Calculated properties

C₁₂H₁₀Cd₂N₁₆ (space group P-1) was studied in r2SCAN+rVV10, where its C–H nearest-neighbor distance equals 1.08 Å, its shortest N–N distance equals 1.15 Å, its C–N nearest-neighbor distance equals 1.29 Å and its Cd–N nearest-neighbor distance equals 2.31 Å. Within r2SCAN, ZrAu₄In (space group Cmmm) is found to have a shortest Au–Au distance of 2.90 Å, an Au–In nearest-neighbor distance of 2.91 Å and a Zr–Au nearest-neighbor distance of 2.91 Å. Hf₂Nb₄Al₃C₃ (space group C2/c) was studied in r2SCAN, where its Nb–C nearest-neighbor distance equals 2.17 Å, its Hf–C nearest-neighbor distance equals 2.27 Å and its Nb–Al nearest-neighbor distance equals 2.87 Å. CaPd₄ZnSn₂ (space group R-3m) was studied in r2SCAN, where its Pd–Zn nearest-neighbor distance equals 2.49 Å, its Pd–Sn nearest-neighbor distance equals 2.67 Å and its Ca–Pd nearest-neighbor distance equals 3.08 Å. Within r2SCAN, Y₂Ag₃Au₂ (space group Cmmm) is found to have a shortest Ag–Ag distance of 2.69 Å, a shortest Au–Au distance of 2.74 Å and an Y–Au nearest-neighbor distance of 2.93 Å. RhPdCuAl (space group F-43m) was studied in r2SCAN, where its Pd–Cu nearest-neighbor distance equals 2.58 Å, its Rh–Al nearest-neighbor distance equals 2.58 Å and its Rh–Cu nearest-neighbor distance equals 2.58 Å. La₃Al₄ (space group Cmcm) was studied in r2SCAN, where its shortest Al–Al distance equals 2.65 Å and its La–Al nearest-neighbor distance equals 3.24 Å. Within r2SCAN, CaRhAs₂ (space group Cmcm) is found to have a Rh–As nearest-neighbor distance of 2.41 Å and a Ca–As nearest-neighbor distance of 3.05 Å. Cu₃Au₈ (space group C2/m) was studied in r2SCAN, where its Cu–Au nearest-neighbor distance equals 2.72 Å. Within r2SCAN, Pd5Zn3 (space group Cmmm) is found to have a Pd–Zn nearest-neighbor distance of 2.53 Å and a shortest Pd–Pd distance of 2.67 Å. cubic BaHfS₃ was studied in r2SCAN+rVV10, where its Hf–S nearest-neighbor distance equals 2.49 Å and its Ba–S nearest-neighbor distance equals 3.52 Å. Within r2SCAN, La₃YAl₂ (space group Pmc2₁) is found to have a La–Al nearest-neighbor distance of 3.10 Å and an Y–Al nearest-neighbor distance of 3.20 Å. Within r2SCAN, Gd4C2Cl3 (space group Pnma) is found to have a Gd–C nearest-neighbor distance of 2.42 Å and a Gd–Cl nearest-neighbor distance of 2.68 Å. FrPdAtO₆ (space group P312) was studied in r2SCAN, where its Pd–O nearest-neighbor distance equals 1.99 Å, its At–O nearest-neighbor distance equals 2.03 Å and its Fr–O nearest-neighbor distance equals 3.10 Å. Within r2SCAN+rVV10, C₁₄H₁₂BrClN₂O₄ (space group P2₁) is found to have a C–Br nearest-neighbor distance of 1.90 Å. PrOBr (space group P4/nmm) was studied in r2SCAN+rVV10, where its Pr–O nearest-neighbor distance equals 2.37 Å and its Pr–Br nearest-neighbor distance equals 3.27 Å.